Computed values

Ag2GaInS4 (I-4), holes by r²SCAN with spin–orbit coupling (remark: The undoped crystal's own electrons and holes change the coefficient by 10 μV/K or more up to 10¹⁸ per cm³ at 900 K, and the second set's often at heavier doping and lower temperature too. Those values hang on the gap, and on giving electrons and holes the same relaxation time. r2SCAN usually makes a gap too narrow. HSE06 gives these bands a gap of 1.83 eV) -> Seebeck coefficient at 900 K (doping 1e+18 per cm³) 739 μV/K, Seebeck coefficient at 900 K (doping 1e+19 per cm³) 567 μV/K, Seebeck coefficient at 900 K (doping 1e+20 per cm³) 370 μV/K, Seebeck coefficient at 900 K (doping 1e+21 per cm³) 186 μV/K
rock-salt GeS (Fm-3m) by r2SCAN -> interband ε2 (3 eV) 22, interband ε2 (5 eV) 5.8
Mg14NbSb (P-6m2) by r2SCAN -> energy of formation 0.0 eV per atom
N2NbY (P6_3/mmc), Ta_Nb center, 1 in 8 by MVS (remark: doubtful: the average over energy may be far from the value at the Fermi level itself, and can even change the other way) -> density of states within about 0.4 eV of the Fermi level 0.024 states/eV per atom
rock-salt MnO (Fm-3m) by HSE06 -> calculated least direct gap 3.61 eV, density 5.43 g/cm³, energy above competing phases 27 meV/atom [measured: density = 5.44 g/cm³ (given as specific gravity)]
OsV (Pm-3m) by AM05 -> density of states within about 0.2 eV of the Fermi level 1.318 states/eV per atom, mean Fermi velocity 3.802 10⁵ m/s
AgFe(SeO3)2 (Pna21) by r²SCAN+U -> Curie Weiss temperature -102 K
AlCrO3 (R32) by HSE06 -> calculated least direct gap 5.13 eV